First-principles data

HSE run on Al2InSb3 (No. 36) finished: computed least direct gap = 1.36 eV, computed band gap with spin-orbit coupling = 1.11 eV
SOGGA11 run on Pd17InTi9 (No. 107) finished: density of states within about 0.4 eV of the Fermi level = 0.591 states/eV per atom